Cu3ZrSe4 (P-43m); PBEsol; total magnetic moment 0.00 μB per formula unit
Tm2PbTe (R-3m); r2SCAN+rVV10 (remark: 4f moments left out); total magnetic moment 0.00 μB per formula unit
Hg2SnSiAs4 (I-4, #82); r2SCAN+rVV10; total magnetic moment 0.00 μB per formula unit
ZnBeTe2 (Pna21, #33); r2SCAN+rVV10; total magnetic moment 0.00 μB per formula unit
V4MoRu3 (Pmmm, #47); r2SCAN; total magnetic moment 1.35 μB per formula unit
Ba5CuO(PO4)3 (P63/m, #176); HSE06; total magnetic moment 0.00 μB per formula unit
W2V2SeTe7 (P3m1); rev-vdW-DF2 (remark: another spin order may be lower); total magnetic moment 1.71 μB per formula unit
CsI(IO3) (P-1, #2); r2SCAN+rVV10; total magnetic moment 0.00 μB per formula unit
cadmium tellurate (P2/c, #13); HSE06; total magnetic moment 0.00 μB per formula unit
CoBC (P-6m2, #187); RPBE (remark: another spin order may be lower); total magnetic moment 1.69 μB per formula unit
calcium sulfate (I41/a, #88); r2SCAN; total magnetic moment 0.00 μB per formula unit
CoS3 (Pnnm); r2SCAN+rVV10; total magnetic moment 0.00 μB per formula unit
Ir2O3F (P-1, #2); r2SCAN (remark: the magnetic order is undecided); total magnetic moment 0.29 μB per formula unit
IrSi3 (P63mc); HSEsol; total magnetic moment 0.00 μB per formula unit
CrNiAl2 (P4/mmm); MS0 (remark: other calculations of this phase find no net moment); total magnetic moment 2.41 μB per formula unit
Ti3N2H (P-3m1, #164); r2SCAN (remark: the magnetic order is undecided); total magnetic moment 0.39 μB per formula unit